[DFT (r2SCAN)] SrAuAs (#194): interband contribution to ε_2 at 0.5 eV = 9.3, interband contribution to ε_2 at 0.75 eV = 10, interband contribution to ε_2 at 1 eV = 9.5, interband contribution to ε_2 at 1.25 eV = 7.9, interband contribution to ε_2 at 1.5 eV = 6.1, interband contribution to ε_2 at 2 eV = 8.3